Computed values

At the r2SCAN+rVV10 level, a (0 0 1) slab of Bi5HfO19N4F (No. 1) (remark: from the mean of two unlike faces) shows a surface semi-local DFT ionization potential (IP) of 8.28 eV and a surface EA (semi-local DFT) of 5.60 eV.